Computed values

* lithium platinum carbide (Li2PtC2) in No. 164: SevenNet-0 (machine-learned potential) unit cell volume (5 atoms) 71.48 Å³
* nickel monoaluminide (NiAl) in No. 166: PBE unit cell volume (hexagonal axes, Z = 3) 72.59 Å³, volume per atom 12.10 Å³
* CdHg2STe2 in No. 156: Stillinger-Weber (force field) unit cell volume 183.3 Å³, number of atoms in the cell 6, volume per atom 30.55 Å³
* magnesite (MgCO3) in R-3c: r2SCAN unit cell volume (hexagonal axes) 278.4 Å³, number of atoms in the cell 30, volume per atom 9.280 Å³
* fcc platinum: WC unit cell volume 60.80 Å³, number of atoms in the cell 4, volume per atom 15.20 Å³
* Y-Zn-In compound Y2Zn2In in No. 127: r2SCAN unit cell volume 226.8 Å³, number of formula units Z 2
* Ba9Pd in P21/m: r2SCAN unit cell volume 1208 Å³, number of atoms in the cell 20, volume per atom 60.41 Å³
* Zr4CAs4 in No. 139: PBEsol unit cell volume 462.1 Å³, number of formula units Z 2